{"formula": "orthorhombic ThPt", "sg": "Cmcm", "xc": "r2SCAN with the coupling to phonons", "Sommerfeld coefficient γ in r2SCAN [mJ/(mol K²)]": 4.02}